r2SCAN+rVV10 run on BaAgS₅ in C2/c finished: cell volume per atom = 24.2 Å^3/atom
HSE run on Hf₃ZrAu₄Al₄ in Imm2 finished: cell volume per atom = 18.4 Å^3/atom
HSE run on Au₂SbSe in Cm finished: cell volume per atom = 21.8 Å^3/atom
PET-OMat-S (machine-learned potential) run on W₂Mo₃ in I4/mmm finished: cell volume per atom = 15.9 Å^3/atom
r²SCAN run on Al₃Si in Pm3̄m finished: cell volume per atom = 15.3 Å^3/atom
GGA-PBEsol run on Ba4Cd2As3P in Cm finished: cell volume per atom = 31.3 Å^3/atom
r²SCAN run on Sc4MgP4S in I4/mmm finished: cell volume per atom = 18.7 Å^3/atom
r²SCAN run on WTiIr2O8 in Cmm2 finished: cell volume per atom = 11.0 Å^3/atom